Computed values

Calculations on ordered Cd0.5Zn0.5Te [P3m1] with PBE yield a conventional cell volume (4 atoms) of 130.3 Å³.